Simulation summary

Task: estimate the DFT-r2SCAN result for Li2GeN2 in I4/mmm.
Answer: hole effective mass (harmonic mean over directions) 1.121 m0

Task: estimate the DFT (LDA) result for Mg2N2Sr in No. 164 (+0.8% isotropic strain within the (0001) plane).
Answer: hole effective mass (harmonic mean over directions) 0.435 m0, E_strain 1.228 meV per atom and direction-averaged in-plane stress σ_ip (positive for tension) 1.836 GPa

Q: What does rSCAN give for ordered GeS0.25Se0.75 in No. 6 (+3.6% isotropic strain within the (001) plane)?
A: The hole effective mass (harmonic mean over directions) is 0.623 m0.

Task: estimate the r²SCAN+D3(BJ) result for MgGeN2 in P3m1 (remark: doubtful).
Answer: hole effective mass (harmonic mean over directions) 0.660 m0